1. GaCsSbH (P3m1): DFT-LDA unit-cell volume (Z = 1) 105.6 Å³
2. Ra₃NaSbO₆ (R-3c): r2SCAN meta-GGA unit-cell volume (hexagonal axes, Z = 6) 1169 Å³